crystal, space group, theory, remark, result
Zn4MgS5, #156, DFT-r2SCAN, -, cell volume V 195.8 Å³; number of formula units Z 1
InNa2SbI3Br3, #1, DFT (LDA), -, cell volume V (Z = 1) 325.6 Å³
L10 FeNi, -, DFT-HSE06, doubtful: it relaxed to a cell whose proportions differ from the given one's by over 8%, cell volume V (Z = 1) 23.80 Å³
Sn4SSe2Te, #12, DFT-HSE06, -, cell volume V 442.5 Å³; number of formula units Z 2
Au2PdNiSb8, #139, DFT-PBEsol, -, cell volume V 577.4 Å³; number of atoms in the cell 24; volume per atom 24.06 Å³
Pd2GeO6, #12, r²SCAN+D3(BJ)-ATM, -, cell volume V (Z = 2) 204.6 Å³
Cd2Lu, #191, DFT-r2SCAN, -, cell volume V 69.18 Å³; number of atoms in the cell 3
SnGe4O9, C2, vdW-DF3-opt2, -, cell volume V (28 atoms) 359.2 Å³
Li2Pt, P63/mmc, DFT-PBEsol, -, cell volume V 78.86 Å³; number of formula units Z 2; volume per atom 13.14 Å³
Au6NiPd, #139, SevenNet-l3i5 (machine-learned potential), -, cell volume V (Z = 2) 268.2 Å³
AlScN2, #156, PET-MAD-S 1.6 (machine-learned potential), -, cell volume V 49.52 Å³; number of formula units Z 1
GaNb4C3, #194, PET-OMAD-S (machine-learned potential), -, cell volume V 202.3 Å³; number of formula units Z 2
WC-type TaC, #187, DFT-PBE, -, cell volume V 23.23 Å³; number of atoms in the cell 2
ZrTa5C3Si3, #8, SevenNet-0 (machine-learned potential), -, cell volume V (Z = 2) 345.1 Å³
Al7NAs6, #160, DFT-PBEsol, -, "cell volume V (hexagonal axes, 42 atoms) 883.2 Å³; volume per atom 21.03 Å³"
NbScO4, #119, DFT-PBE, -, cell volume V (12 atoms) 161.9 Å³; volume per atom 13.49 Å³
Ga2TeS2, Cc, r²SCAN+rVV10, -, cell volume V (20 atoms) 484.4 Å³; volume per atom 24.22 Å³
Ag3Si, #65, r²SCAN+SOC, -, cell volume V 133.8 Å³; number of atoms in the cell 8
Ga2SbB3As6, #156, rev-vdW-DF2, -, cell volume V (Z = 1) 212.4 Å³
ZnNi2O5, #12, DFT-r2SCAN, -, cell volume V (Z = 4) 339.5 Å³
AlTa3, #223, DFT-r2SCAN, -, cell volume V 138.7 Å³; number of formula units Z 2; volume per atom 17.34 Å³
CdLaCsTe3, #63, DFT-PBEsol, -, cell volume V 926.8 Å³; number of formula units Z 4
Rh2LaGeP, #129, DFT-r2SCAN, -, cell volume V (Z = 2) 175.8 Å³
In2Al, P21/m, DFT-r2SCAN, -, cell volume V 1804 Å³; number of formula units Z 26; volume per atom 23.13 Å³